NdRu2Ge2 (space group I4/mmm, #139); r2SCAN; D(E_F) 0.41 per eV per atom
Mo6ZnSi (space group Pm-3); r2SCAN; D(E_F) 0.40 per eV per atom
YRh4Si2 (space group Pnma, #62); r2SCAN; D(E_F) 0.35 per eV per atom
PrAu2In (space group Fm-3m); r2SCAN; D(E_F) 0.37 per eV per atom
EuAuIn (space group Pnma, #62); r2SCAN; D(E_F) 0.60 per eV per atom
TiCrIrAl (space group F-43m, #216); r2SCAN; D(E_F) 0.69 per eV per atom
AgTe2Se (space group I4/mmm, #139); r2SCAN+rVV10; D(E_F) 0.49 per eV per atom
CrPd12In3 (space group P4/mmm, #123); r2SCAN; D(E_F) 0.73 per eV per atom
La2RhAuCd4 (space group Amm2); r2SCAN; D(E_F) 0.42 per eV per atom
Hf2RhGe2 (space group C2/m); r2SCAN; D(E_F) 0.36 per eV per atom
Ti3GaC (space group C2/m, #12); r2SCAN; D(E_F) 0.67 per eV per atom
Y2Ti2Fe15 (space group R-3m); r2SCAN; D(E_F) 0.47 per eV per atom
Ag2Te3 (space group Immm, #71); r2SCAN+rVV10; D(E_F) 0.25 per eV per atom
Ba12RhAu6 (space group R-3, #148); r2SCAN; D(E_F) 0.61 per eV per atom
Zr3Cu (space group Cmcm); r2SCAN; D(E_F) 1.11 per eV per atom
Y5Si3 (space group I4/mcm, #140); r2SCAN; D(E_F) 0.64 per eV per atom
MnAu4Ga (space group P-1); r2SCAN; D(E_F) 0.30 per eV per atom
YbPtIn4 (space group Cmcm); r2SCAN; D(E_F) 0.46 per eV per atom
La6Pt4Sn (space group Cmcm, #63); r2SCAN; D(E_F) 0.59 per eV per atom
Mg8CuAg2 (space group C2/m); r2SCAN; D(E_F) 0.30 per eV per atom
ScHf3Te8 (space group R-3m, #166); r2SCAN+rVV10; D(E_F) 0.22 per eV per atom
YbNi3 (space group R-3m); r2SCAN; D(E_F) 1.64 per eV per atom
Ta2WFe (space group P4/mmm, #123); r2SCAN; D(E_F) 0.63 per eV per atom
Nb5WMo6 (space group Immm, #71); r2SCAN; D(E_F) 0.53 per eV per atom